With SevenNet-l3i5 (machine-learned potential), we obtain for CdCu2O3 (P3m1) a cell volume V of 80.77 Å³ and a number of atoms in the cell of 6. Calculations on HfTiPtSe6 (P3m1) with HSE06+D3(BJ) yield a cell volume of 192.5 Å³ and a number of atoms in the cell of 9. Calculations on the hafnium palladium antimonide HfPd₅Sb (P4/mmm, no. 123) with r2SCAN yield a unit cell volume (7 atoms) of 121.5 Å³. Calculations on the copper iridium sulfide CuIrS₂ (R3̄m, no. 166) with r2SCAN+SOC yield a unit cell volume (hexagonal axes) of 221.1 Å³ and a number of formula units Z of 3. Calculations on the calcium hafnium zirconium nitride CaHf₂ZrN₄ (R3̄m, no. 166) with r2SCAN yield a unit cell volume (hexagonal axes) of 594.2 Å³ and a number of atoms in the cell of 48. Calculations on intermetallic La₃Pt₄Zn₂Cd₂ (Imm2, no. 44) with PBEsol yield a volume of the unit cell (22 atoms) of 464.2 Å³. Calculations on the lithium copper plutonium chloride Li₂CuPuCl₈ (P1̄, no. 2) with r2SCAN+U+rVV10 yield a unit cell volume of 274.3 Å³, a number of atoms in the cell of 12 and a volume per atom of 22.86 Å³. Calculations on Al₃PAs₂ (I4̄m2, no. 119) with PET-OMat-S (machine-learned potential) yield a unit-cell volume of 271.3 Å³, a number of formula units Z of 2 and a volume per atom of 22.61 Å³. With PBEsol, we obtain for the tungsten germanide W₂Ge₃ (C2/m, no. 12) a unit cell volume (20 atoms) of 335.2 Å³ and a volume per atom of 16.76 Å³. With SCAN+rVV10, we obtain for KRbGa2Te4 (I422) a volume of the conventional unit cell (16 atoms) of 522.6 Å³ and a volume per atom of 32.67 Å³. Calculations on the tin molybdenum germanide SnMoGe₂ (Pmc2₁, no. 26) with r2SCAN yield a unit cell volume (Z = 2) of 164.1 Å³. With PBEsol, we obtain for HfMoCN (P3m1) a volume of the conventional unit cell of 89.08 Å³, a number of formula units Z of 2 and a volume per atom of 11.13 Å³.